At the r²SCAN level, YAg3Al2 [Cmcm] shows a conventional cell volume of 464.6 Å³ and a number of formula units Z of 4.
At the GGA-PBEsol level, Heusler Pd2HfAl [Fm-3m] shows a conventional cell volume (Z = 4) of 256.6 Å³.
At the rSCAN level, Nb (niobium) shows a conventional cell volume of 35.85 Å³ and a number of atoms in the cell of 2.
According to rev-vdW-DF2, Re1 S2 Sn1 Te2 [P-6m2] has a conventional cell volume (Z = 1) of 142.2 Å³ and a volume per atom of 23.70 Å³.
At the r²SCAN level, Pd5 Zr3 [P4/mmm] shows a conventional cell volume of 140.7 Å³, a number of formula units Z of 1 and a volume per atom of 17.59 Å³.
At the HSE level, Mg2GaAl3O8 [R3m] shows a conventional cell volume (hexagonal axes, 42 atoms) of 400.9 Å³ and a volume per atom of 9.546 Å³.
According to PET-MAD-S 1.6 (machine-learned potential), Ag5In [R32] has a conventional cell volume (hexagonal axes, Z = 3) of 325.1 Å³ and a volume per atom of 18.06 Å³.
According to r²SCAN, LaCuO3 [Pbcm] has a conventional cell volume (Z = 4) of 277.9 Å³.
At the LDA level, ZrS2 (zirconium disulfide) [P63mc] shows a conventional cell volume (6 atoms) of 128.0 Å³.
At the r²SCAN level, Pd2 Sb1 Sc1 [Fm-3m] shows a conventional cell volume (Z = 4) of 283.2 Å³.
At the r²SCAN level, C1 Co1 Cu1 Sc2 [P4/mmm] shows a conventional cell volume (Z = 1) of 73.20 Å³ and a volume per atom of 14.64 Å³.
According to r²SCAN, Na1 Rh6 Sn4 [P-6m2] has a conventional cell volume of 198.9 Å³ and a number of formula units Z of 1.
At the PET-MAD-S 1.6 (machine-learned potential) level, Cu1 V3 [Cmmm] shows a conventional cell volume (8 atoms) of 102.4 Å³.
According to GGA-PBEsol, wurtzite indium phosphide has a conventional cell volume of 101.6 Å³, a number of atoms in the cell of 4 and a volume per atom of 25.39 Å³.
At the r²SCAN level, Al1 Li1 Ru1 Si1 [F-43m] shows a conventional cell volume of 203.4 Å³ and a number of atoms in the cell of 16.
According to PET-MAD-S 1.6 (machine-learned potential), RaAu2Br6 [Immm] has a conventional cell volume of 584.2 Å³ and a number of atoms in the cell of 18.